Crystal; Space group; Functional; Result
Al6N5P; P3m1; PBEsol; "conventional cell volume (Z = 1) 140.9 Å³; volume per atom 11.74 Å³"
HgLiRbKF6; P42/mmc; SevenNet-0 (machine-learned potential); "conventional cell volume 315.3 Å³; number of atoms in the cell 20; volume per atom 15.76 Å³"
α-CdUO4; -; optB88-vdW; "conventional cell volume (hexagonal axes) 231.6 Å³; number of atoms in the cell 18"
TiNa2O3; C2/m; HSE06; "conventional cell volume (Z = 4) 268.3 Å³; volume per atom 11.18 Å³"
SnNbHf2; Cmcm; r2SCAN; conventional cell volume (Z = 4) 327.7 Å³
SnGaBaF7; P-1; r2SCAN; "conventional cell volume (20 atoms) 302.2 Å³; volume per atom 15.11 Å³"
Mn3MoB4; Pm; PBEsol; "conventional cell volume 69.63 Å³; number of formula units Z 1"
RbAgPo; P4/nmm; LDA; conventional cell volume (6 atoms) 194.6 Å³
Pt6MgY; P4/mmm; r2SCAN; "conventional cell volume 129.4 Å³; number of atoms in the cell 8"
CdAgY; P-62m; PBEsol; "conventional cell volume (Z = 3) 199.4 Å³; volume per atom 22.16 Å³"
InRuCa3P4; Cmc21; r2SCAN; conventional cell volume (108 atoms) 2346 Å³
CoAgAsCl; R3m; PBE; "conventional cell volume (hexagonal axes, 12 atoms) 218.9 Å³; volume per atom 18.24 Å³"
TmPt3; Pm-3m; PBEsol; "conventional cell volume 65.44 Å³; number of atoms in the cell 4; volume per atom 16.36 Å³"
Cd5Ag5Li2; C2/m; r2SCAN; conventional cell volume (Z = 2) 436.1 Å³
InCu4La; F-43m; r2SCAN; conventional cell volume (Z = 4) 398.9 Å³
Ti2Ru4NiAl3; P4mm; r²SCAN+rVV10; "conventional cell volume 134.3 Å³; number of formula units Z 1"
BiAgO2; P4mm; PBE+D3(BJ); "conventional cell volume 60.58 Å³; number of formula units Z 1; volume per atom 15.14 Å³"
ZnAgPd2; P4/mmm; PET-OMat-S (machine-learned potential); "conventional cell volume 62.02 Å³; number of formula units Z 1"
BeZn3Te4; R3m; r²SCAN+rVV10; conventional cell volume (hexagonal axes, Z = 3) 640.8 Å³
Sc3AsSe; P4/nmm; r2SCAN; "conventional cell volume 200.8 Å³; number of atoms in the cell 10"
YZrSb; P4/nmm; optB88-vdW; conventional cell volume (Z = 2) 153.8 Å³
FrBS2; R-3c; r²SCAN+rVV10; "conventional cell volume (hexagonal axes) 2245 Å³; number of formula units Z 18; volume per atom 31.18 Å³"
ReSbO6; R-3; r2SCAN; conventional cell volume (hexagonal axes, Z = 3) 291.8 Å³
IrGe; P63mc; r2SCAN; "conventional cell volume 82.74 Å³; number of formula units Z 2; volume per atom 20.69 Å³"